Rb₃SbH₂ (P1̄) | r2SCAN | r2SCAN gap without the coupling: 1.84 eV
BaAsSe2 (C2) | r2SCAN | r2SCAN gap without the coupling: 1.46 eV
CaMgIn₄S₈ (calcium magnesium indium sulfide) (R3m) | r2SCAN | r2SCAN gap without the coupling: 1.09 eV
Na2Sc2TiSe6 (C2/m) | r2SCAN | r2SCAN gap without the coupling: 0.77 eV